First-principles data

Pmmn RuB2(001) on I4/mmm HfH2(101) was studied in r2SCAN+rVV10, where its work of separation W_sep equals 3.74 J m⁻², its shortest interatomic distance across the interface equals 1.74 Å and its V_CPD equals -0.23 eV. Within r2SCAN+rVV10, rhombohedral Al₂O₃(011̄2)/TiO₂(100) [P4₂/mnm] is found to have a work of separation W_sep of 1.61 J m⁻², a shortest interatomic distance across the interface of 1.82 Å and a potential step due to the interface dipole of -0.792 eV. Within r2SCAN+rVV10, cubic LaTe(100)/B1 MgO(100) (remark: this method failed a lab check: work of separation) is found to have a work of separation W_sep of 0.464 J m⁻². tetragonal Ni₃P(110)/hexagonal NbB₂(101̄1) was studied in r2SCAN+rVV10, where its work of separation W_sep equals 3.20 J m⁻², its shortest interatomic distance across the interface equals 2.00 Å and its V_CPD equals 0.45 eV. Within r2SCAN+rVV10, tetragonal TaO₂(110)/tetragonal GeO₂(100) (remark: this method failed a lab check: work of separation) is found to have a work of separation W_sep of 1.55 J m⁻². face-centered cubic Pt(100)/cubic ZnTe(100) was studied in r2SCAN+rVV10 (remark: this method failed a lab check: work of separation), where its work of separation W_sep equals 2.71 J m⁻². Within r2SCAN+rVV10, I-42d ZnSiAs2(110) on F-43m ZnS(110) is found to have an ideal work of separation of 1.44 J m⁻², a shortest interatomic distance across the interface of 2.24 Å and an interface dipole barrier of 0.09 eV. Within r2SCAN+rVV10, trigonal TiS₂(0001)/cubic TiPtSn(110) is found to have a work of separation W_sep of 1.40 J m⁻², a shortest interatomic distance across the interface of 2.35 Å and a potential step due to the interface dipole of 1.62 eV. cubic MgS(100)/orthorhombic FeP₂(101) was studied in r2SCAN+rVV10, where its work of separation W_sep equals 0.72 J m⁻², its shortest interatomic distance across the interface equals 2.27 Å and its potential step due to the interface dipole equals -0.97 eV. rhombohedral Al₂O₃(0001)/rhombohedral IrF₃(0001) was studied in r2SCAN+rVV10, where its work of separation W_sep equals 2.67 J m⁻², its shortest interatomic distance across the interface equals 1.84 Å and its potential step due to the interface dipole equals -0.96 eV. 3C-Ag(111)/tetragonal BaS₃(001), lattice match 3 was studied in r2SCAN+rVV10 (remark: this method failed a lab check: work of separation), where its work of separation W_sep equals 0.938 J m⁻². Within r2SCAN+rVV10, hexagonal NbN(101̄1)/rhombohedral MoS₂(0001) (remark: this method failed a lab check: work of separation) is found to have a work of separation W_sep of 1.78 J m⁻². the Pt(001)–Ga₂O₃(011̄2) (corundum type) interface was studied in r2SCAN+rVV10 (remark: this method failed a lab check: a work of adhesion's change between two substrates), where its work of separation W_sep equals 1.69 J m⁻², its metal–substrate work of adhesion W_a (not exceeding 2σ_metal) equals 1.69 J m⁻² and its Young's contact angle equals 109 degrees. cubic LaRh₂(100)/tetragonal Sr₂TiO₄(001) was studied in r2SCAN+rVV10 (remark: this method failed a lab check: work of separation), where its work of separation W_sep equals 1.46 J m⁻². cubic Fe(110)/inverse perovskite K₃AuO(110) was studied in r2SCAN+rVV10 (remark: this method failed a lab check: work of separation), where its work of separation W_sep equals 0.54 J m⁻². cubic YPt₃(100)/InSe(0001) [P6₃/mmc] was studied in r2SCAN+rVV10 (remark: this method failed a lab check: work of separation), where its work of separation W_sep equals 1.16 J m⁻². Fm-3m ThO2(111) on P4/nmm LaSF(001) was studied in r2SCAN+rVV10, where its work of separation W_sep equals 0.56 J m⁻², its shortest interatomic distance across the interface equals 2.27 Å and its potential step due to the interface dipole equals -1.11 eV. I4/mmm In(101) on Cmmm Ta5B6(111) was studied in r2SCAN+rVV10, where its work of separation W_sep equals 2.41 J m⁻², its shortest interatomic distance across the interface equals 2.44 Å and its V_CPD equals -0.392 eV. trigonal TiSe₂(0001)/fcc Cu(110), lattice match 2 was studied in r2SCAN+rVV10, where its work of separation W_sep equals 1.41 J m⁻², its shortest interatomic distance across the interface equals 2.37 Å and its V_CPD equals 1.02 eV. tetragonal GeO₂(100)/cubic PbS(100) was studied in r2SCAN+rVV10, where its work of separation W_sep equals 0.40 J m⁻², its shortest interatomic distance across the interface equals 2.96 Å and its potential step due to the interface dipole equals 1.43 eV. tetragonal Bi₂OS₂(001)/trigonal SrMg₂As₂(0001) was studied in r2SCAN+rVV10, where its work of separation W_sep equals 0.63 J m⁻² and its shortest interatomic distance across the interface equals 2.59 Å. Within r2SCAN+rVV10, the Ta(110)–FeB-structured TiB(101) interface is found to have a work of separation W_sep of 5.62 J m⁻², a metal–substrate work of adhesion W_a (not exceeding 2σ_metal) of 5.62 J m⁻², a Young's contact angle of 15 degrees and an equilibrium interface separation d_eq of 1.63 Å. Within r2SCAN+rVV10, cubic Cu₃Au(100)/orthorhombic ZrSi(010) is found to have a work of separation W_sep of 4.32 J m⁻², a shortest interatomic distance across the interface of 2.41 Å and a V_CPD of -0.000266 eV. Within r2SCAN+rVV10, the CuZn(110)–TaN-terminated ε-Fe2N-structured Ta₂N(112̄1) interface is found to have a work of separation W_sep of 3.07 J m⁻², a metal–substrate work of adhesion W_a (not exceeding 2σ_metal) of 3.07 J m⁻², a Young's contact angle of 25 degrees and an equilibrium interface separation d_eq of 2.14 Å. I4/mcm Mo5Ge3(101) on P-6m2 WC(11-20) was studied in r2SCAN+rVV10, where its work of separation W_sep equals 5.04 J m⁻², its shortest interatomic distance across the interface equals 1.96 Å and its V_CPD equals -0.376 eV. Within r2SCAN+rVV10, bct In(001)/tetragonal NiSi₃P₄(100) (remark: this method failed a lab check: work of separation) is found to have a work of separation W_sep of 1.32 J m⁻². Pnma PtGe(001) on Fm-3m Cu(100), fit 4 was studied in r2SCAN+rVV10, where its work of separation W_sep equals 2.66 J m⁻², its shortest interatomic distance across the interface equals 2.23 Å and its V_CPD equals 0.187 eV. Pm-3m RbAu(110) on Pm-3m SrZrO3(110) was studied in r2SCAN+rVV10, where its work of separation W_sep equals 0.97 J m⁻², its shortest interatomic distance across the interface equals 2.87 Å and its potential step due to the interface dipole equals -1.16 eV. Within r2SCAN+rVV10, cubic SiGe(110)/orthorhombic ThS₂(100) is found to have a work of separation W_sep of 1.02 J m⁻² and a shortest interatomic distance across the interface of 2.12 Å. Within r2SCAN+rVV10, trigonal BiPO₄(0001)/cubic Ge(111) is found to have a work of separation W_sep of 1.23 J m⁻², a shortest interatomic distance across the interface of 1.87 Å and a potential step due to the interface dipole of -0.228 eV. orthorhombic NiGe(011)/rhombohedral SbI₃(0001) was studied in r2SCAN+rVV10 (remark: this method failed a lab check: work of separation), where its work of separation W_sep equals 0.31 J m⁻². Chevrel-phase Mo₃Te₄(011̄2)/monoclinic CuAl(001) was studied in r2SCAN+rVV10, where its work of separation W_sep equals 0.998 J m⁻², its shortest interatomic distance across the interface equals 2.46 Å and its V_CPD equals 0.785 eV.